Computed values

formula; theory; remark; result
a-Zr0.5Ti0.39La0.11O1.94; r2SCAN+rVV10; a learned potential made the glass; "harmonic specific heat at 500 K 0.593 kJ/(kg K); harmonic specific heat at 600 K 0.613 kJ/(kg K)"
amorphous silicon-carbon (15 at.% Si and 85 at.% C, mass density 2.808 g cm⁻³); r2SCAN+rVV10; a learned potential made the glass; "harmonic specific heat at 100 K 0.122 kJ/(kg K); harmonic specific heat at 150 K 0.269 kJ/(kg K); harmonic specific heat at 200 K 0.429 kJ/(kg K); harmonic specific heat at 250 K 0.585 kJ/(kg K); harmonic specific heat at 300 K 0.729 kJ/(kg K); harmonic specific heat at 400 K 0.969 kJ/(kg K)"
a-Nb0.44Ti0.38W0.11Si0.07O2.33; r2SCAN+rVV10; a learned potential made the glass; "harmonic specific heat at 500 K 0.608 kJ/(kg K); harmonic specific heat at 600 K 0.632 kJ/(kg K)"
amorphous hafnium silicon oxynitride (Hf0.75Si0.25O0.8N0.8); r2SCAN+rVV10; a learned potential made the glass; "harmonic specific heat at 100 K 0.117 kJ/(kg K); harmonic specific heat at 150 K 0.171 kJ/(kg K); harmonic specific heat at 200 K 0.215 kJ/(kg K); harmonic specific heat at 250 K 0.251 kJ/(kg K); harmonic specific heat at 300 K 0.278 kJ/(kg K); harmonic specific heat at 400 K 0.316 kJ/(kg K)"
amorphous W0.64Ta0.24Cu0.12 alloy; r2SCAN meta-GGA; a learned potential made the glass; "harmonic specific heat at 500 K 0.146 kJ/(kg K); harmonic specific heat at 600 K 0.146 kJ/(kg K)"
amorphous silicon yttrium aluminum oxynitride (Si0.49Y0.3Al0.21O1.023N0.481); r2SCAN+rVV10; a learned potential made the glass; "harmonic specific heat at 500 K 0.744 kJ/(kg K); harmonic specific heat at 600 K 0.785 kJ/(kg K)"
amorphous La70Ta30 oxide; r2SCAN+rVV10; a learned potential made the glass; "harmonic specific heat at 100 K 0.153 kJ/(kg K); harmonic specific heat at 150 K 0.216 kJ/(kg K); harmonic specific heat at 200 K 0.260 kJ/(kg K); harmonic specific heat at 250 K 0.291 kJ/(kg K); harmonic specific heat at 300 K 0.313 kJ/(kg K); harmonic specific heat at 400 K 0.340 kJ/(kg K)"
a-Sn0.74Si0.26Ox; r2SCAN+rVV10; a learned potential made the glass; "harmonic specific heat at 500 K 0.507 kJ/(kg K); harmonic specific heat at 600 K 0.529 kJ/(kg K)"
amorphous lanthanum lutetium oxynitride (La0.77Lu0.23O1.206N0.196); r2SCAN+rVV10; a learned potential made the glass; "harmonic specific heat at 500 K 0.333 kJ/(kg K); harmonic specific heat at 600 K 0.339 kJ/(kg K)"
amorphous Y71Si29 oxide; r2SCAN+rVV10; a learned potential made the glass; "harmonic specific heat at 100 K 0.206 kJ/(kg K); harmonic specific heat at 150 K 0.312 kJ/(kg K); harmonic specific heat at 200 K 0.392 kJ/(kg K); harmonic specific heat at 250 K 0.451 kJ/(kg K); harmonic specific heat at 300 K 0.496 kJ/(kg K); harmonic specific heat at 400 K 0.555 kJ/(kg K)"